{"formula": "triclinic Ru₃Al₂Si₃", "sg": "P1̄", "case": "titanium-on-aluminum substitution (Ti_Al), Wyckoff 2i, at 0.42 0.67 0.06 in direct coordinates", "xc": "r2SCAN with HSE06 band edges", "remark": "further charges may be stable", "zero-phonon line (ZPL) for electron capture at q = +1 [eV]": 0.40, "relaxation energy for electron capture in charge state +1 [eV]": 0.34, "mean phonon energy ħω for electron capture at q = +1 [meV]": 23, "lower-bound Huang-Rhys factor for capture of an electron by the defect with charge +1": 14.3, "classical nonradiative multiphonon (NMP) barrier for electron capture in charge state +1 [eV]": 0.00}
{"formula": "monoclinic Ag₂Al₂Se₃S", "sg": "C2", "case": "sulfur vacancy defect (Vac_S)", "xc": "r2SCAN with HSE06 band edges", "E_ZPL (hole capture, initial charge -1) [eV]": 2.23, "Franck–Condon shift for hole capture at charge -1 [eV]": 0.34, "mean phonon energy of the q → q + 1 hole-capture transition with q = -1 [meV]": 24, "lower limit of the Huang-Rhys parameter for hole capture at q = -1": 14.3, "classical activation barrier to radiationless hole capture at a centre of charge -1 [eV]": 2.62, "PL band maximum ħω_max for radiative capture of a VBM hole in charge state -1 [eV]": 1.89}
{"formula": "ferroelectric BaAl₂O₄", "case": "nitrogen-on-oxygen substitution (N_O), 6c position, (x, y, z) = (0.18, 0.68, 0.74)", "xc": "r2SCAN with HSE06 band edges", "remark": "further charges may be stable", "E_ZPL (hole capture, initial charge -1) [eV]": 2.92, "Franck–Condon shift for hole capture at charge -1 [eV]": 1.10, "mean phonon energy of the q → q + 1 hole-capture transition with q = -1 [meV]": 64, "lower limit of the Huang-Rhys parameter for hole capture at q = -1": 17.1, "classical activation barrier to radiationless hole capture at a centre of charge -1 [eV]": 0.74, "PL band maximum ħω_max for radiative capture of a VBM hole in charge state -1 [eV]": 1.81}
{"formula": "orthorhombic HfO₂", "sg": "Pca2₁", "case": "magnesium-on-hafnium substitution (Mg_Hf)", "xc": "r2SCAN with HSE06 band edges", "zero-phonon line (ZPL) for electron capture at q = 0 [eV]": 4.78, "relaxation energy for electron capture in charge state 0 [eV]": 3.93, "mean phonon energy ħω for electron capture at q = 0 [meV]": 68, "lower-bound Huang-Rhys factor for capture of an electron by the defect with charge 0": 58.2, "classical nonradiative multiphonon (NMP) barrier for electron capture in charge state 0 [eV]": 0.05}
{"formula": "theta-Al₂O₃", "case": "beryllium-on-aluminum substitution (Be_Al), Wyckoff 4i, at 0.09 0 0.3 in direct coordinates", "xc": "DFT-HSE06", "remark": "further charges may be stable", "zero-phonon line (ZPL) for electron capture at q = 0 [eV]": 5.45, "relaxation energy for electron capture in charge state 0 [eV]": 1.62, "mean phonon energy ħω for electron capture at q = 0 [meV]": 76, "lower-bound Huang-Rhys factor for capture of an electron by the defect with charge 0": 21.4, "classical nonradiative multiphonon (NMP) barrier for electron capture in charge state 0 [eV]": 2.26, "PL band maximum ħω_max for radiative capture of a CBM electron in charge state 0 [eV]": 3.83}
{"formula": "Bi2WO6", "sg": "Pca21", "case": "interstitial O", "xc": "r2SCAN with HSE06 band edges", "zero-phonon line (ZPL) for electron capture at q = -1 [eV]": 1.83, "relaxation energy for electron capture in charge state -1 [eV]": 1.47, "mean phonon energy ħω for electron capture at q = -1 [meV]": 53, "lower-bound Huang-Rhys factor for capture of an electron by the defect with charge -1": 28.0, "classical nonradiative multiphonon (NMP) barrier for electron capture in charge state -1 [eV]": 0.02}
{"formula": "orthorhombic PrBO₃", "sg": "Pnma", "case": "interstitial boron (Bᵢ)", "xc": "r2SCAN with HSE06 band edges", "remark": "further charges may be stable", "E_ZPL (hole capture, initial charge +1) [eV]": 3.69, "Franck–Condon shift for hole capture at charge +1 [eV]": 1.38, "mean phonon energy of the q → q + 1 hole-capture transition with q = +1 [meV]": 98, "lower limit of the Huang-Rhys parameter for hole capture at q = +1": 14.2, "PL band maximum ħω_max for radiative capture of a VBM hole in charge state +1 [eV]": 2.30}
{"formula": "cristobalite-type BPO₄", "sg": "I4̄", "case": "hydrogen interstitial defect (Hᵢ)", "xc": "r2SCAN with HSE06 band edges", "E_ZPL (hole capture, initial charge -1) [eV]": 4.90, "Franck–Condon shift for hole capture at charge -1 [eV]": 2.34, "mean phonon energy of the q → q + 1 hole-capture transition with q = -1 [meV]": 90, "lower limit of the Huang-Rhys parameter for hole capture at q = -1": 26.1, "classical activation barrier to radiationless hole capture at a centre of charge -1 [eV]": 0.70, "PL band maximum ħω_max for radiative capture of a VBM hole in charge state -1 [eV]": 2.56}
{"formula": "cubic Y₃ScO₆", "sg": "Ia3̄", "case": "nitrogen-on-oxygen substitution (N_O)", "xc": "r2SCAN with HSE06 band edges", "remark": "further charges may be stable", "zero-phonon line (ZPL) for electron capture at q = 0 [eV]": 2.99}
{"formula": "cubic Zn₄B₆O₁₃", "sg": "I4̄3m", "case": "zinc vacancy defect (Vac_Zn)", "xc": "r2SCAN with HSE06 band edges", "zero-phonon line (ZPL) for electron capture at q = -1 [eV]": 2.85, "relaxation energy for electron capture in charge state -1 [eV]": 1.45, "mean phonon energy ħω for electron capture at q = -1 [meV]": 112, "lower-bound Huang-Rhys factor for capture of an electron by the defect with charge -1": 12.9, "classical nonradiative multiphonon (NMP) barrier for electron capture in charge state -1 [eV]": 0.34, "PL band maximum ħω_max for radiative capture of a CBM electron in charge state -1 [eV]": 1.40}
{"formula": "B-Ta₂O₅", "case": "palladium interstitial defect (Pdᵢ)", "xc": "DFT-HSE06", "remark": "further charges may be stable", "E_ZPL (hole capture, initial charge +1) [eV]": 2.62, "Franck–Condon shift for hole capture at charge +1 [eV]": 1.41, "mean phonon energy of the q → q + 1 hole-capture transition with q = +1 [meV]": 56, "lower limit of the Huang-Rhys parameter for hole capture at q = +1": 25.2, "classical activation barrier to radiationless hole capture at a centre of charge +1 [eV]": 0.26, "PL band maximum ħω_max for radiative capture of a VBM hole in charge state +1 [eV]": 1.21}
{"formula": "15R-SiC", "case": "interstitial carbon (Cᵢ)", "xc": "r2SCAN with HSE06 band edges", "E_ZPL (hole capture, initial charge 0) [eV]": 1.66, "Franck–Condon shift for hole capture at charge 0 [eV]": 0.42, "mean phonon energy of the q → q + 1 hole-capture transition with q = 0 [meV]": 114, "lower limit of the Huang-Rhys parameter for hole capture at q = 0": 3.6, "classical activation barrier to radiationless hole capture at a centre of charge 0 [eV]": 0.93, "PL band maximum ħω_max for radiative capture of a VBM hole in charge state 0 [eV]": 1.24}
{"formula": "orthorhombic K₂GeAs₂", "sg": "Ibam", "case": "carbon-on-arsenic substitution (C_As)", "xc": "r2SCAN+rVV10 with HSE06 band edges", "E_ZPL (hole capture, initial charge -1) [eV]": 0.87, "Franck–Condon shift for hole capture at charge -1 [eV]": 0.30, "mean phonon energy of the q → q + 1 hole-capture transition with q = -1 [meV]": 32, "lower limit of the Huang-Rhys parameter for hole capture at q = -1": 9.4, "classical activation barrier to radiationless hole capture at a centre of charge -1 [eV]": 0.26, "PL band maximum ħω_max for radiative capture of a VBM hole in charge state -1 [eV]": 0.56}
{"formula": "HfAs2O7", "sg": "P21/c", "case": "Hf on As's site, site 4e at 0.28 0.69 0.57", "xc": "r2SCAN with HSE06 band edges", "zero-phonon line (ZPL) for electron capture at q = 0 [eV]": 4.46, "relaxation energy for electron capture in charge state 0 [eV]": 1.38, "mean phonon energy ħω for electron capture at q = 0 [meV]": 57, "lower-bound Huang-Rhys factor for capture of an electron by the defect with charge 0": 24.2, "classical nonradiative multiphonon (NMP) barrier for electron capture in charge state 0 [eV]": 1.71, "PL band maximum ħω_max for radiative capture of a CBM electron in charge state 0 [eV]": 3.07}
{"formula": "CuPt-ordered Ga₂AsP", "case": "arsenic vacancy defect (Vac_As)", "xc": "r2SCAN with HSE06 band edges", "remark": "further charges may be stable", "zero-phonon line (ZPL) for electron capture at q = 0 [eV]": 1.07, "relaxation energy for electron capture in charge state 0 [eV]": 0.25, "mean phonon energy ħω for electron capture at q = 0 [meV]": 23, "classical nonradiative multiphonon (NMP) barrier for electron capture in charge state 0 [eV]": 0.66, "PL band maximum ħω_max for radiative capture of a CBM electron in charge state 0 [eV]": 0.81, "luminescence band width at 300 K for capture of an electron by the defect with charge 0 [eV]": 0.28}
{"formula": "tetragonal Ga₂SiS", "sg": "I4̄2d", "case": "magnesium-on-gallium substitution (Mg_Ga)", "xc": "r2SCAN with HSE06 band edges", "zero-phonon line (ZPL) for electron capture at q = 0 [eV]": 1.35, "relaxation energy for electron capture in charge state 0 [eV]": 0.25, "mean phonon energy ħω for electron capture at q = 0 [meV]": 34, "lower-bound Huang-Rhys factor for capture of an electron by the defect with charge 0": 7.3, "classical nonradiative multiphonon (NMP) barrier for electron capture in charge state 0 [eV]": 1.23, "PL band maximum ħω_max for radiative capture of a CBM electron in charge state 0 [eV]": 1.10}
{"formula": "orthorhombic Ba₂MgBi₂", "sg": "Cmc2₁", "case": "barium vacancy defect (Vac_Ba), site 4a: 0 0.03 0", "xc": "r2SCAN+rVV10 with HSE06 band edges", "remark": "further charges may be stable", "zero-phonon line (ZPL) for electron capture at q = +2 [eV]": 0.54, "relaxation energy for electron capture in charge state +2 [eV]": 0.34, "mean phonon energy ħω for electron capture at q = +2 [meV]": 8, "lower-bound Huang-Rhys factor for capture of an electron by the defect with charge +2": 43.8, "classical nonradiative multiphonon (NMP) barrier for electron capture in charge state +2 [eV]": 0.03}
{"formula": "clinopyroxene ZnSiO3", "sg": "C2/c", "case": "interstitial Zn", "xc": "r2SCAN with HSE06 band edges", "remark": "further charges may be stable", "E_ZPL (hole capture, initial charge 0) [eV]": 4.39, "Franck–Condon shift for hole capture at charge 0 [eV]": 1.75, "mean phonon energy of the q → q + 1 hole-capture transition with q = 0 [meV]": 46, "classical activation barrier to radiationless hole capture at a centre of charge 0 [eV]": 1.00, "PL band maximum ħω_max for radiative capture of a VBM hole in charge state 0 [eV]": 2.65, "emission linewidth at 300 K for hole capture by the 0 charge state [eV]": 0.79}
{"formula": "rhombohedral TlDySe₂", "sg": "R3̄m", "case": "lead-on-thallium substitution (Pb_Tl)", "xc": "r2SCAN+rVV10 with HSE06 band edges", "remark": "further charges may be stable", "E_ZPL (hole capture, initial charge 0) [eV]": 1.21, "Franck–Condon shift for hole capture at charge 0 [eV]": 0.61, "mean phonon energy of the q → q + 1 hole-capture transition with q = 0 [meV]": 10, "lower limit of the Huang-Rhys parameter for hole capture at q = 0": 59.3, "classical activation barrier to radiationless hole capture at a centre of charge 0 [eV]": 0.15, "PL band maximum ħω_max for radiative capture of a VBM hole in charge state 0 [eV]": 0.60}
{"formula": "tetragonal CuZn₂AlS₄", "sg": "I4̄2m", "case": "nitrogen-on-sulfur substitution (N_S)", "xc": "r2SCAN with HSE06 band edges", "remark": "further charges may be stable", "zero-phonon line (ZPL) for electron capture at q = 0 [eV]": 2.26, "relaxation energy for electron capture in charge state 0 [eV]": 0.25, "mean phonon energy ħω for electron capture at q = 0 [meV]": 44, "lower-bound Huang-Rhys factor for capture of an electron by the defect with charge 0": 5.6, "classical nonradiative multiphonon (NMP) barrier for electron capture in charge state 0 [eV]": 4.06, "PL band maximum ħω_max for radiative capture of a CBM electron in charge state 0 [eV]": 2.02}
{"formula": "orthorhombic MgCoBO₄", "sg": "Pnma", "case": "interstitial cobalt (Coᵢ)", "xc": "r2SCAN with HSE06 band edges", "E_ZPL (hole capture, initial charge +1) [eV]": 2.42, "Franck–Condon shift for hole capture at charge +1 [eV]": 0.47, "mean phonon energy of the q → q + 1 hole-capture transition with q = +1 [meV]": 86, "lower limit of the Huang-Rhys parameter for hole capture at q = +1": 5.4, "classical activation barrier to radiationless hole capture at a centre of charge +1 [eV]": 2.03, "PL band maximum ħω_max for radiative capture of a VBM hole in charge state +1 [eV]": 1.95}
{"formula": "columbite-type MgV2O6", "sg": "Pbcn", "case": "F on O's site, site 8d at 0.1 0.4 0.05", "xc": "r2SCAN with HSE06 band edges", "remark": "further charges may be stable", "E_ZPL (hole capture, initial charge 0) [eV]": 2.51, "mean phonon energy of the q → q + 1 hole-capture transition with q = 0 [meV]": 81, "PL band maximum ħω_max for radiative capture of a VBM hole in charge state 0 [eV]": 1.81}
{"formula": "tetragonal Rb₂K₂OI₂", "sg": "I4/mmm", "case": "iodine vacancy defect (Vac_I)", "xc": "r2SCAN+rVV10 with HSE06 band edges", "zero-phonon line (ZPL) for electron capture at q = +1 [eV]": 1.35, "relaxation energy for electron capture in charge state +1 [eV]": 0.50, "mean phonon energy ħω for electron capture at q = +1 [meV]": 23, "lower-bound Huang-Rhys factor for capture of an electron by the defect with charge +1": 21.4, "classical nonradiative multiphonon (NMP) barrier for electron capture in charge state +1 [eV]": 0.36, "PL band maximum ħω_max for radiative capture of a CBM electron in charge state +1 [eV]": 0.85}
{"formula": "W3Te2Se4", "sg": "P-6m2", "case": "Se on W's site, site 1a at 0 0 0", "xc": "r2SCAN+rVV10 with HSE06 band edges", "zero-phonon line (ZPL) for electron capture at q = +1 [eV]": 0.63, "relaxation energy for electron capture in charge state +1 [eV]": 0.16, "mean phonon energy ħω for electron capture at q = +1 [meV]": 10, "lower-bound Huang-Rhys factor for capture of an electron by the defect with charge +1": 16.5, "classical nonradiative multiphonon (NMP) barrier for electron capture in charge state +1 [eV]": 0.33, "PL band maximum ħω_max for radiative capture of a CBM electron in charge state +1 [eV]": 0.46}